With DFT-r2SCAN, we obtain for Ba2Ti2S5O (I4/mmm) a unit cell volume (Z = 2) of 414.9 Å³. Calculations on Ra3AsI3 (I4132) with r²SCAN+rVV10 yield a unit cell volume (Z = 8) of 2781 Å³.